First-principles data

Formula, Space group, Theory, Result
silver thallium antimonide (Ag2TlSb), #187, r²SCAN, volume of the unit cell 96.76 Å³; number of atoms in the cell 4
Mg2CdZnO4, Pmm2, PBEsol, volume of the unit cell 83.55 Å³; number of formula units Z 1; volume per atom 10.44 Å³
CsKCa2Sb2, P4mm, r2SCAN+rVV10, volume of the unit cell 244.4 Å³; number of formula units Z 1
Mg2Pb2SSe3, #156, PBEsol, volume of the unit cell 242.7 Å³; number of atoms in the cell 8
Ti2Sn intermetallic, #139, PET-OMat-S (machine-learned potential), volume of the unit cell 111.1 Å³; number of formula units Z 2; volume per atom 18.52 Å³
InGaMgO4, R3m, PET-MAD-S 1.6 (machine-learned potential), volume of the unit cell (hexagonal axes) 243.5 Å³; number of atoms in the cell 21
EuKSiS4, #4, r2SCAN+D3, volume of the unit cell 348.7 Å³; number of formula units Z 2; volume per atom 24.91 Å³
Hg3STe2, #44, vdW-DF2, volume of the unit cell 443.9 Å³; number of formula units Z 2
Ba2ZrSnO6, P4/mmm, rSCAN, volume of the unit cell 144.3 Å³; number of formula units Z 1
cobalt zinc germanide (Co2ZnGe2), #164, vdW-DF-cx, volume of the unit cell (5 atoms) 66.06 Å³; volume per atom 13.21 Å³
cobalt palladium silicide (CoPdSi2), #123, PET-OMat-S (machine-learned potential), volume of the unit cell 49.85 Å³; number of formula units Z 1; volume per atom 12.46 Å³
ordered Pt3Al0.5In0.5, #139, r²SCAN, volume of the unit cell (16 atoms) 247.4 Å³
RaAg2Au4 intermetallic, #26, r²SCAN, volume of the unit cell (Z = 4) 623.0 Å³
GeSi2O6, #5, PBE, volume of the unit cell 245.3 Å³; number of formula units Z 2
La2Ni3ZnSn4 intermetallic, #115, r²SCAN, volume of the unit cell 208.5 Å³; number of formula units Z 1
Sc4SiN3, #194, r²SCAN, volume of the unit cell 211.0 Å³; number of atoms in the cell 16; volume per atom 13.19 Å³
Mg2IrZn2, C2/c, r²SCAN, volume of the unit cell (20 atoms) 310.4 Å³
Al4InP3As2, #44, PBEsol, volume of the unit cell (20 atoms) 445.9 Å³
SnGeSi6, #111, PET-OMat-S (machine-learned potential), volume of the unit cell 179.7 Å³; number of formula units Z 1
barium zinc niobium oxide (Ba3ZnNb2O9), #164, r²SCAN, volume of the unit cell (Z = 1) 206.5 Å³; volume per atom 13.77 Å³
Al3Mo13 intermetallic, #38, HSE06, volume of the unit cell 488.7 Å³; number of atoms in the cell 32
MgCrF7, Imma, r2SCAN+U, volume of the unit cell (36 atoms) 494.3 Å³
ordered Ga0.5Al0.5P, #156, GFN1-xTB (tight binding), volume of the unit cell 87.68 Å³; number of atoms in the cell 4; volume per atom 21.92 Å³
SnGe, Imm2, PBEsol, volume of the unit cell 342.4 Å³; number of atoms in the cell 12
L10 PtV, -, MACE-MPA-0 (machine-learned potential), volume of the unit cell 28.50 Å³; number of atoms in the cell 2; volume per atom 14.25 Å³
mercury fluoride (HgF), #139, vdW-DF-cx, volume of the unit cell (8 atoms) 141.9 Å³; volume per atom 17.73 Å³
titanium vanadium oxide (TiV3O), #123, PBEsol, volume of the unit cell (Z = 1) 58.95 Å³; volume per atom 11.79 Å³
GeSiC2, #160, mBEEF, volume of the unit cell (hexagonal axes) 137.3 Å³; number of formula units Z 3
ZrAlTe3Cl, #164, r2SCAN+D4, volume of the unit cell (12 atoms) 383.2 Å³
Pb3CdSn2S6, Cmmm, r²SCAN, volume of the unit cell (Z = 2) 600.9 Å³
ordered Hf0.375Zr0.625N, #166, r²SCAN, volume of the unit cell (hexagonal axes) 570.7 Å³; number of atoms in the cell 48; volume per atom 11.89 Å³
Ru5Rh7 intermetallic, #160, r²SCAN, "volume of the unit cell (hexagonal axes, 36 atoms) 491.0 Å³; volume per atom 13.64 Å³"